Q: What does r²SCAN+rVV10 shifted to the HSE06 gap give for monoclinic C4H4N2 in P21/c?
A: The n_b(589 nm) is 1.56, the RI at 589 nm (49° from the c axis) is 1.86 and the refractive index at 589 nm for light polarized at 22° to a is 1.86.

Q: What does r²SCAN+U shifted to the HSE06 gap give for monoclinic KMnCmWO6 in P21?
A: The RI at 589 nm (along c) is 2.19, the refractive index at 589 nm for light polarized along a is 2.27 and the n_b(589 nm) is 2.29.

Q: What does r²SCAN shifted to the HSE06 gap give for orthorhombic CuLu2KS4 in Cmcm?
A: The refractive index at 589 nm for light polarized along a is 2.53, the n_b(589 nm) is 2.44 and the RI at 589 nm (along c) is 2.58.

Task: estimate the r²SCAN+rVV10 shifted to the HSE06 gap result for Rb2NbSCl5 in I4mm.
Answer: refractive index at 589 nm (E ⊥ c) 1.99 and RI at 589 nm (along c) 2.24